{"compound": "HoCuS2", "space_group": "Pnma", "method": "DFT-r2SCAN", "one-dimensional r.m.s. amplitude of vibration of holmium atoms at 298 K [Å]": 0.089, "one-dimensional r.m.s. amplitude of vibration of copper atoms at 298 K [Å]": 0.130, "one-dimensional r.m.s. amplitude of vibration of sulfur atoms at 298 K [Å]": 0.091}
{"compound": "CaCu2O4", "space_group": "I4_1/a, no. 88", "system": "chlorine on the oxygen site (ClO), in equilibrium with the competing phases the host would decompose into", "method": "r2SCAN with HSE06 band edges", "remark": "further charges may be stable", "energy of defect formation with the Fermi level at the gap centre [eV]": 1.82}
{"compound": "Tl2Cu3NpF12", "space_group": "R-3m, no. 166", "method": "r2SCAN+U+rVV10", "per-atom electron population of the occupied Np(6d) states": 1.2, "centre of gravity of the occupied Np 6d states with respect to the top of the valence band [eV]": -5.30, "per-atom electron population of the occupied Np(5f) states": 3.7, "centre of gravity of the occupied Np 5f states with respect to the top of the valence band [eV]": -0.83, "per-atom electron population of the occupied F(2p) states": 5.6, "centre of gravity of the occupied F 2p states with respect to the top of the valence band [eV]": -4.63}
{"compound": "strontium triarsenide", "space_group": "C2/m, no. 12", "method": "r2SCAN+rVV10", "shear modulus G [GPa]": 27, "elastic modulus [GPa]": 68}
{"compound": "amorphous Ti43Nb29Si28 oxide", "method": "r2SCAN+rVV10", "remark": "a learned potential made the glass; this method failed its lab check; its conductivities tend to be low", "600 K thermal conductivity by the Allen-Feldman (AF) method [W/(m K)]": 1.06}
{"compound": "KGdCoO3", "space_group": "Cmcm, no. 63", "method": "r2SCAN+U", "m_e* (DOS) [mₑ]": 1.8, "effective density of states in the conduction band at 300 K [per cm³]": 6.1e+19, "spacing of the two lowest conduction bands in the spin channel of the CBM [eV]": 1.00, "separation between the spin-up and spin-down conduction band minima [eV]": 1.17, "hole effective mass [mₑ]": 2.0, "valence-band density-of-states effective mass [mₑ]": 2.8}
{"compound": "CoPtSi", "space_group": "F-43m, no. 216", "method": "revTPSS", "average volume per atom [Å3/atom]": 13}
{"compound": "Sr2Mg17", "space_group": "R-3m, no. 166", "method": "DFT-r2SCAN", "plasma frequency [eV]": 3.95, "Fermi velocity v_F (rms) [×10⁵ m/s]": 5.67, "ρ_0 × λ [×10⁻¹⁶ Ω m²]": 19.0, "ω_p,min [eV]": 3.87, "largest principal plasma frequency [eV]": 4.11, "product of bulk resistivity and mean free path (ρ_0λ) along the optimal axis [×10⁻¹⁶ Ω m²]": 17.6}
{"compound": "cooperite (platinum(II) sulfide)", "system": "neutral platinum vacancy (VPt), at the Pt-rich extreme", "method": "DFT-r2SCAN", "energy of formation [eV]": 2.5}
{"compound": "Ti3Mo3Al2", "space_group": "Pmm2, no. 25", "method": "DFT-HSE06", "remark": "doubtful: it includes the strain energy of another functional's geometry", "formation enthalpy [eV atom⁻¹]": -0.2}
{"compound": "Ba2FeAs2", "space_group": "Ibam, no. 72", "method": "r2SCAN+rVV10", "arsenic electric field gradient (V_zz) [×10²¹ V/m²]": -1.07, "η_Q(As)": 0.55, "magnitude of e²qQ/h at the As site [MHz]": 8.05, "position of the highest-frequency peak in the arsenic NQR spectrum [MHz]": 4.23}
{"compound": "RhPd2Sn", "space_group": "P4/mmm, no. 123", "method": "DFT-HSE06", "theoretical E_gap [eV]": 0.0}
{"compound": "In2Ga4P3Sb3", "space_group": "P3m1, no. 156", "method": "DFT-HSE06", "remark": "doubtful: it includes the strain energy of another functional's geometry", "formation enthalpy [eV atom⁻¹]": -0.2}
{"compound": "amorphous HfO2", "system": "Pb on Hf's site, mean over sites", "method": "DFT-HSE06", "remark": "this method missed its lab check; a learned potential made the glass", "-1 → -2 charge transition level above the valence band top, atoms fixed in the relaxed structure of charge state -1 [eV]": 3.52, "vertical trap depth below the conduction band edge for q = -1 → -2 [eV]": 2.13, "-2 → -1 charge transition level above the valence band top, atoms fixed in the relaxed structure of charge state -2 [eV]": 0.92, "vertical trap depth below the conduction band edge for q = -2 → -1 [eV]": 4.73}
{"compound": "MnCuSb2", "space_group": "Amm2, no. 38", "method": "DFT-r2SCAN", "plasma frequency [eV]": 6.80, "Fermi velocity v_F (rms) [×10⁵ m/s]": 8.71, "ρ_0 × λ [×10⁻¹⁶ Ω m²]": 9.78, "ω_p,min [eV]": 6.67, "largest principal plasma frequency [eV]": 6.89, "product of bulk resistivity and mean free path (ρ_0λ) along the optimal axis [×10⁻¹⁶ Ω m²]": 9.23}
{"compound": "tetragonal SnO2(100)/orthorhombic PtO2(110) junction", "method": "r2SCAN+rVV10", "work of separation (WoS) [J m⁻²]": 0.942, "shortest film–substrate distance [Å]": 2.04, "potential step due to the interface dipole [eV]": 0.0533}